DFT results

CuPtO2 (space group Pmna, No. 53), temperature: 300 by Boltzmann equation in PET-OMat, on a structure that the potential relaxed and DFT didn't (remark: without scattering by spins) -> lattice thermal conductivity along b at 300 K by the Boltzmann equation in a learned potential 18.78 W/(m K), lattice thermal conductivity along c at 300 K by the Boltzmann equation in a learned potential 27.43 W/(m K)